triclinic MnTl₂RbI₆ [P1] by r2SCAN+U+rVV10 → degree of spin polarization of the current -7 %
RbCaF3 [P4/mbm] by r2SCAN+D3(BJ)-ATM → electron effective mass m* 0.51 mₑ
orthorhombic V₂O₅ (divanadium pentoxide) [Pnma] by r2SCAN+rVV10 → electron effective mass m* 3.60 mₑ
IrO₂ on Ge(111) by r²SCAN → γ_int -1.75 J/m^2
hexagonal CuPtIrMg₃Y₃ [P6̄], 193Ir Mössbauer spectrum by r²SCAN → isomer shift (IS) at the Ir site relative to Ir metal 2.16 mm/s
tetragonal Cu₂TaMg [P4/mmm] by r²SCAN → density 9.278 g/cm3, mean nearest-neighbour (NN) spacing 2.712 Å, unit-cell parameter a 2.879 Å, unit cell dimension c 7.174 Å, average distance from the Cu site to its 12 nearest neighbors 2.769 Å
trigonal Mo₂FeKO₈ [P3̄m1] by r2SCAN+U with the gap of HSE06, with independent particles → imaginary refractive index k of the film at 248 nm 0.51, film refractive index at 248 nm 2.15
HgAsS2Br [P21/m] by r2SCAN+rVV10 → centre of gravity of the occupied S 3p states with respect to the top of the valence band -2.59 eV, Br 4p orbital occupancy per atom 5.5, centre of gravity of the occupied Br 4p states with respect to the top of the valence band -2.44 eV
rhombohedral CoNa₆Br₈ [R3̄m] by r2SCAN+U+rVV10 → mean-field ordering temperature 1.6 K, Curie-Weiss temperature θCW -4.9 K, magnon band width 0.56 meV
tetragonal FeAgOSe [P4/nmm] by HSE06 → computed minimum vertical gap between the valence and conduction bands 1.35 eV
Sc3Zr3MnBi2 [P-62m] by r²SCAN → unscreened plasma frequency 1.46 eV, RMS Fermi velocity 1.38 ×10⁵ m/s, λ × ρ0 35.6 ×10⁻¹⁶ Ω m², plasma frequency along the direction where it is lowest 1.26 eV, plasma frequency along the direction where it is highest 1.80 eV, resistivity × MFP along the best axis 25.0 ×10⁻¹⁶ Ω m²
Y2Ga2Al [Immm] by r²SCAN → L* value 75, CIELAB a* (+ red, − green) 1, b* (CIELAB color) 2, CIELAB chroma C* 2